Crystal; Space group; Case; Theory; Result
lanthanum platinum silicide (LaPtSi); I41md, tetragonal; -; HSEsol; lowest zone-center optical phonon frequency (negative if imaginary) 64.27 cm^-1
ReIn intermetallic; P6/mmm, hexagonal; -; SevenNet-0 (machine-learned potential); lowest zone-center optical phonon frequency (negative if imaginary) -62.98 cm^-1
Ba5In intermetallic; P4/mmm, tetragonal; -1.2% isotropic strain within the (100) plane; MACE-MPA-0 (machine-learned potential); lowest zone-center optical phonon frequency (negative if imaginary) 26.10 cm^-1
titanium silicide (Ti5Si); Cmmm, orthorhombic; -; hybrid DFT (HSE06); lowest zone-center optical phonon frequency (negative if imaginary) 118.9 cm^-1
lutetium indium gallium oxide (LuIn2GaO6); P-6m2, hexagonal; -; DFT-PBEsol; "lowest zone-center optical phonon frequency (negative if imaginary) 56.29 cm^-1; average high-frequency dielectric constant 4.769; n∞ (orientational average) 2.184"
Sn2Ge2STe3; R3m, rhombohedral; -; DFT-PBEsol; "lowest zone-center optical phonon frequency (negative if imaginary) 42.98 cm^-1; isotropic average of the lattice thermal conductivity tensor at room temperature 1.048 W/m·K; basal-plane (⊥ c) lattice thermal conductivity at room temperature 1.131 W/m·K; c-axis lattice thermal conductivity at room temperature 0.881 W/m·K; mean phonon thermal conductivity κph at room temperature, excluding phonon-isotope scattering 1.052 W/m·K"
In2Si2S3O3; P1, triclinic; -; hybrid DFT (HSE06); lowest zone-center optical phonon frequency (negative if imaginary) 58.95 cm^-1
Ir2PtAl4 intermetallic; R-3m, rhombohedral; -; PET-OMAD-S (machine-learned potential); lowest zone-center optical phonon frequency (negative if imaginary) 93.27 cm^-1